According to r2SCAN+U shifted to the HSE06 gap, the aluminum chromium vanadium oxide AlCrV$_2$O$_6$ [R3] has a calculated E$_{onset}$ − E$_g$ of 0.06 eV, a direct-transition absorption onset at α = 10 × 10⁴ cm⁻¹ of 3.01 eV, a 589 nm absorption coefficient due to k-conserving transitions of 0.00 per μm and an ideal solar cell efficiency for a 0.5 μm thick absorber with direct absorption only of 9.1 %.
At the r2SCAN+rVV10 shifted to the HSE06 gap level, the indium fluoride InF [P6$_3$/m] shows a calculated E$_{onset}$ − E$_g$ of 0.61 eV, a direct-transition absorption onset at α = 10 × 10⁴ cm⁻¹ of 2.02 eV and an ideal solar cell efficiency for a 0.5 μm thick absorber with direct absorption only of 14.5 %.